Simulation summary

r2SCAN meta-GGA run on La2N6NpTa (No. 14) finished: electrons per atom (filled shells, La 5d) = 1.3, band centre from the valence band top (filled shells, La 5d) = -2.79 eV, electrons per atom (filled shells, La 4f) = 0.2, band centre from the valence band top (filled shells, La 4f) = -1.79 eV, electrons per atom (filled shells, Np 6d) = 1.9, band centre from the valence band top (filled shells, Np 6d) = -3.53 eV